Simulation summary

Nd2CdO2Se2 in P42/nmc | r²SCAN with independent particles and HSE06's gap | Abbe number: 13.5 | spread of the onset of absorption between polarisations: 0.39 eV | electronic permittivity by independent particles: 5.78 | limiting solar efficiency of a film 500 nm thick: 3.7 % | absorption coefficient at 589 nm: 0.00 per μm